Calculated properties

Q: What does SCAN give for Sc2Se (P63mc)?
A: The computed energy gap is 0.0 eV.

Task: estimate the r2SCAN result for TiV6W5 (Immm).
Answer: computed energy gap 0.0 eV